Compound, Symmetry, Theory, Unit-cell volume (Z = 2) [Å³], Volume per atom [Å³]
AgCuSO4, I-4, rVV10, 191.6, 13.68